Calculated properties

compound & symmetry & method & result \\
\hline
KMgAsO4 & P63 & r2SCAN meta-GGA & unit-cell volume 673.7 Å³; number of formula units Z 6; volume per atom 16.04 Å³ \\
aluminum antimonide AlSb & - & PW91 & volume of the unit cell 240.2 Å³; number of atoms in the cell 8; volume per atom 30.02 Å³ \\